Simulation summary

K6CdTe4 (space group P63mc) by r2SCAN+rVV10 → constant-volume heat capacity at 50 K 158 J/(mol K), constant-volume heat capacity at 100 K 233 J/(mol K), constant-volume heat capacity at 200 K 263 J/(mol K), constant-volume heat capacity at 298 K 270 J/(mol K), constant-volume heat capacity at 600 K 273 J/(mol K), constant-volume heat capacity at 1000 K 274 J/(mol K)
NiGa2Te4 (space group P1) by r2SCAN+rVV10 → constant-volume heat capacity at 50 K 75.6 J/(mol K), constant-volume heat capacity at 100 K 128.1 J/(mol K), constant-volume heat capacity at 200 K 160.3 J/(mol K), constant-volume heat capacity at 298 K 168.0 J/(mol K), constant-volume heat capacity at 600 K 172.9 J/(mol K), constant-volume heat capacity at 1000 K 174.3 J/(mol K)
rhombohedral Ti$_2$Fe$_3$Sb$_2$ (space group R3m, No. 160) by r2SCAN meta-GGA → constant-volume heat capacity at 50 K 28.0 J/(mol K), constant-volume heat capacity at 100 K 91.0 J/(mol K), constant-volume heat capacity at 200 K 145.6 J/(mol K), constant-volume heat capacity at 298 K 160.3 J/(mol K), constant-volume heat capacity at 600 K 170.8 J/(mol K), constant-volume heat capacity at 1000 K 173.6 J/(mol K)
fischesserite Ag$_3$AuSe$_2$ by r2SCAN meta-GGA → constant-volume heat capacity at 50 K 91.2 J/(mol K), constant-volume heat capacity at 100 K 126.6 J/(mol K), constant-volume heat capacity at 200 K 142.8 J/(mol K), constant-volume heat capacity at 298 K 146.4 J/(mol K), constant-volume heat capacity at 600 K 148.8 J/(mol K), constant-volume heat capacity at 1000 K 149.4 J/(mol K)
hexagonal strontium fluoride (SrF$_2$) (space group P$\bar{6}$2m, No. 189) by r2SCAN meta-GGA → constant-volume heat capacity at 50 K 14.4 J/(mol K), constant-volume heat capacity at 100 K 38.4 J/(mol K), constant-volume heat capacity at 200 K 60.6 J/(mol K), constant-volume heat capacity at 298 K 67.8 J/(mol K), constant-volume heat capacity at 600 K 72.9 J/(mol K), constant-volume heat capacity at 1000 K 74.1 J/(mol K); vs experiment: SrF2 (Fm-3m): heat capacity 69.9 J/(mol K) (polycrystal, cast)
perovskite potassium zinc fluoride (KZnF3) (space group Pm$\bar{3}$m, No. 221) by r2SCAN meta-GGA → constant-volume heat capacity at 50 K 27.0 J/(mol K), constant-volume heat capacity at 100 K 66.5 J/(mol K), constant-volume heat capacity at 200 K 100.5 J/(mol K), constant-volume heat capacity at 298 K 112.0 J/(mol K), constant-volume heat capacity at 600 K 121.5 J/(mol K), constant-volume heat capacity at 1000 K 123.5 J/(mol K)
cubic ZnCo$_2$S$_4$ (space group Fd$\bar{3}$m, No. 227) by r2SCAN meta-GGA → constant-volume heat capacity at 50 K 17.5 J/(mol K), constant-volume heat capacity at 100 K 62.3 J/(mol K), constant-volume heat capacity at 200 K 125.3 J/(mol K), constant-volume heat capacity at 298 K 149.1 J/(mol K), constant-volume heat capacity at 600 K 168.0 J/(mol K), constant-volume heat capacity at 1000 K 172.2 J/(mol K)
rhombohedral Ba$_2$La$_2$CoTe$_2$O$_{12}$ (space group R$\bar{3}$, No. 148) by r2SCAN+U → constant-volume heat capacity at 50 K 80 J/(mol K), constant-volume heat capacity at 100 K 180 J/(mol K), constant-volume heat capacity at 200 K 310 J/(mol K), constant-volume heat capacity at 298 K 376 J/(mol K), constant-volume heat capacity at 600 K 445 J/(mol K), constant-volume heat capacity at 1000 K 462 J/(mol K)
Cs3H5Mn (space group I4/mcm, tetragonal) by r2SCAN meta-GGA → constant-volume heat capacity at 50 K 78.3 J/(mol K), constant-volume heat capacity at 100 K 102.6 J/(mol K), constant-volume heat capacity at 200 K 136.8 J/(mol K), constant-volume heat capacity at 298 K 160.2 J/(mol K), constant-volume heat capacity at 600 K 196.2 J/(mol K), constant-volume heat capacity at 1000 K 212.4 J/(mol K)
rhombohedral ZnAl$_{10}$O$_{16}$ (space group R3m, No. 160) by r2SCAN meta-GGA → constant-volume heat capacity at 50 K 16 J/(mol K), constant-volume heat capacity at 100 K 92 J/(mol K), constant-volume heat capacity at 200 K 292 J/(mol K), constant-volume heat capacity at 298 K 432 J/(mol K), constant-volume heat capacity at 600 K 594 J/(mol K), constant-volume heat capacity at 1000 K 643 J/(mol K)
orthorhombic Fe$_5$Ga (space group Cmmm, No. 65) by r2SCAN meta-GGA → constant-volume heat capacity at 50 K 22.8 J/(mol K), constant-volume heat capacity at 100 K 76.2 J/(mol K), constant-volume heat capacity at 200 K 123.6 J/(mol K), constant-volume heat capacity at 298 K 136.8 J/(mol K), constant-volume heat capacity at 600 K 146.4 J/(mol K), constant-volume heat capacity at 1000 K 148.2 J/(mol K)
hexagonal Y$_4$MnOSe$_6$ (space group P6$_3$mc, No. 186) by r2SCAN meta-GGA → constant-volume heat capacity at 50 K 103 J/(mol K), constant-volume heat capacity at 100 K 203 J/(mol K), constant-volume heat capacity at 200 K 265 J/(mol K), constant-volume heat capacity at 298 K 282 J/(mol K), constant-volume heat capacity at 600 K 295 J/(mol K), constant-volume heat capacity at 1000 K 298 J/(mol K)
CoO4SnZn (space group Imma, orthorhombic) by r2SCAN+U → constant-volume heat capacity at 50 K 18.2 J/(mol K), constant-volume heat capacity at 100 K 53.2 J/(mol K), constant-volume heat capacity at 200 K 107.8 J/(mol K), constant-volume heat capacity at 298 K 135.8 J/(mol K), constant-volume heat capacity at 600 K 163.1 J/(mol K), constant-volume heat capacity at 1000 K 170.1 J/(mol K)
monoclinic Ba$_3$In$_2$As$_4$ (space group C2/c, No. 15) by r2SCAN+rVV10 → constant-volume heat capacity at 50 K 109.8 J/(mol K), constant-volume heat capacity at 100 K 177.3 J/(mol K), constant-volume heat capacity at 200 K 210.6 J/(mol K), constant-volume heat capacity at 298 K 217.8 J/(mol K), constant-volume heat capacity at 600 K 223.2 J/(mol K), constant-volume heat capacity at 1000 K 224.1 J/(mol K)
monoclinic K$_3$NaCr$_2$O$_8$ (space group C2/c, No. 15) by r2SCAN meta-GGA → constant-volume heat capacity at 50 K 85 J/(mol K), constant-volume heat capacity at 100 K 162 J/(mol K), constant-volume heat capacity at 200 K 234 J/(mol K), constant-volume heat capacity at 298 K 270 J/(mol K), constant-volume heat capacity at 600 K 319 J/(mol K), constant-volume heat capacity at 1000 K 337 J/(mol K)
triclinic SrCa$_2$CuF$_8$ (space group P$\bar{1}$, No. 2) by r2SCAN meta-GGA → constant-volume heat capacity at 50 K 49 J/(mol K), constant-volume heat capacity at 100 K 132 J/(mol K), constant-volume heat capacity at 200 K 227 J/(mol K), constant-volume heat capacity at 298 K 262 J/(mol K), constant-volume heat capacity at 600 K 289 J/(mol K), constant-volume heat capacity at 1000 K 295 J/(mol K)
monoclinic KHoBeF$_6$ (space group P2$_1$/m, No. 11) by r2SCAN meta-GGA → constant-volume heat capacity at 50 K 40.5 J/(mol K), constant-volume heat capacity at 100 K 93.6 J/(mol K), constant-volume heat capacity at 200 K 153.9 J/(mol K), constant-volume heat capacity at 298 K 180.9 J/(mol K), constant-volume heat capacity at 600 K 210.6 J/(mol K), constant-volume heat capacity at 1000 K 218.7 J/(mol K)
rhombohedral Ba$_4$NdMn$_3$O$_{12}$ (space group R$\bar{3}$m, No. 166) by r2SCAN+U → constant-volume heat capacity at 50 K 106 J/(mol K), constant-volume heat capacity at 100 K 212 J/(mol K), constant-volume heat capacity at 200 K 344 J/(mol K), constant-volume heat capacity at 298 K 410 J/(mol K), constant-volume heat capacity at 600 K 472 J/(mol K), constant-volume heat capacity at 1000 K 488 J/(mol K)
monoclinic lithium trifluoromethanesulfonate (LiCSO$_3$F$_3$) (space group P2$_1$/c, No. 14) by r2SCAN+rVV10 → constant-volume heat capacity at 50 K 41.4 J/(mol K), constant-volume heat capacity at 100 K 68.4 J/(mol K), constant-volume heat capacity at 200 K 112.5 J/(mol K), constant-volume heat capacity at 298 K 142.2 J/(mol K), constant-volume heat capacity at 600 K 189.0 J/(mol K), constant-volume heat capacity at 1000 K 208.8 J/(mol K)
hexagonal Ca$_7$H$_{12}$Cl$_2$ (space group P$\bar{6}$, No. 174) by r2SCAN meta-GGA → constant-volume heat capacity at 50 K 46 J/(mol K), constant-volume heat capacity at 100 K 136 J/(mol K), constant-volume heat capacity at 200 K 220 J/(mol K), constant-volume heat capacity at 298 K 292 J/(mol K), constant-volume heat capacity at 600 K 426 J/(mol K), constant-volume heat capacity at 1000 K 483 J/(mol K)
monoclinic zirconium molybdate (ZrMo$_2$O$_8$) (space group C2/m, No. 12) by r2SCAN+rVV10 → constant-volume heat capacity at 50 K 40 J/(mol K), constant-volume heat capacity at 100 K 98 J/(mol K), constant-volume heat capacity at 200 K 167 J/(mol K), constant-volume heat capacity at 298 K 204 J/(mol K), constant-volume heat capacity at 600 K 249 J/(mol K), constant-volume heat capacity at 1000 K 264 J/(mol K); vs experiment: ZrMo2O8 (cubic, Pa-3): heat capacity 210.06 J/(mol K) (298.15 K)
monoclinic neodymium niobate (NdNbO4) by r2SCAN meta-GGA → constant-volume heat capacity at 50 K 19.2 J/(mol K), constant-volume heat capacity at 100 K 51.6 J/(mol K), constant-volume heat capacity at 200 K 93.0 J/(mol K), constant-volume heat capacity at 298 K 115.2 J/(mol K), constant-volume heat capacity at 600 K 138.6 J/(mol K), constant-volume heat capacity at 1000 K 145.2 J/(mol K)
La2CoFeO6 (space group R-3) by r2SCAN+U → constant-volume heat capacity at 50 K 32 J/(mol K), constant-volume heat capacity at 100 K 85 J/(mol K), constant-volume heat capacity at 200 K 162 J/(mol K), constant-volume heat capacity at 298 K 199 J/(mol K), constant-volume heat capacity at 600 K 235 J/(mol K), constant-volume heat capacity at 1000 K 244 J/(mol K)
trigonal MgCdS$_2$ (space group P3m1, No. 156) by r2SCAN meta-GGA → constant-volume heat capacity at 50 K 25.6 J/(mol K), constant-volume heat capacity at 100 K 51.6 J/(mol K), constant-volume heat capacity at 200 K 80.4 J/(mol K), constant-volume heat capacity at 298 K 90.0 J/(mol K), constant-volume heat capacity at 600 K 97.2 J/(mol K), constant-volume heat capacity at 1000 K 98.8 J/(mol K)